Calculated properties

HSE06 with spin-orbit coupling where it matters, at 300 K run on Na2ThAs2 (space group P-3m1) finished: valence-band DOS effective mass md* from HSE06 = 1.12 m_0